{"formula": "Mn₅O₈", "sg": "C2/m, No. 12", "case": "double counting: fixed, kelvin: 600", "xc": "PBEsol+DMFT at 600 K with a fixed double counting, paramagnetic", "paramagnet's largest lasting local moment along one axis by DMFT [μB]": 4.8, "largest instantaneous local moment along one axis by DMFT [μB]": 4.80}